Simulation summary

Calculations on Nd2Tc2O7 (Fd-3m) with r²SCAN yield a mean phonon frequency (Nd) of 131 cm-1, a mean phonon frequency (Tc) of 242 cm-1 and a mean phonon frequency (O) of 423 cm-1.